[r²SCAN] Y2Rh2ZnAl (#72): reflectivity at 450 nm = 54 %, reflectivity at 550 nm = 53 %, reflectivity at 633 nm = 60 %, reflectivity at 650 nm = 62 %